First-principles data

open-framework Si (Si24) (-1.6% [010] uniaxial strain) was studied in BEEF-vdW, where its lowest zone-centre optic mode frequency (negative when imaginary) equals 54.32 cm^-1.
Cu$_{6}$SbSn (P$\bar{6}$m2) was studied in PBEsol, where its lowest zone-centre optic mode frequency (negative when imaginary) equals 84.98 cm^-1.